[r2SCAN] ScPtP in Pnma: ε′(633 nm) = 17, ε_2 at 633 nm = 21